Simulation summary

crystal; symmetry; functional; result
tetragonal PdSrGe; I41md; r2SCAN; "interband imaginary permittivity ε″ at 0.5 eV 45; interband imaginary permittivity ε″ at 0.75 eV 55; interband imaginary permittivity ε″ at 1 eV 40; interband imaginary permittivity ε″ at 1.25 eV 32; interband imaginary permittivity ε″ at 1.5 eV 16; interband imaginary permittivity ε″ at 2 eV 11"
monoclinic MnMgNaBr5; C2/c; r²SCAN+U+rVV10; "E_hull 86 meV per atom; volumetric mass density 3.60 g/cc"
hexagonal ZnCaGe; P-62m; PBEsol; "C33 111.8 GPa; C44 50.05 GPa; Hill-averaged Poisson ratio 0.215; aggregate compressional wave velocity VP 4.842 km/s; transverse wave speed cT in a polycrystalline solid 2.917 km/s; Debye characteristic temperature from elastic data 355.0 K"
rhombohedral TiZrBa2S6; R-3m; r2SCAN; "E_hull 41 meV per atom; cohesive energy of the solid 5.22 eV/atom; volumetric mass density 4.13 g/cc"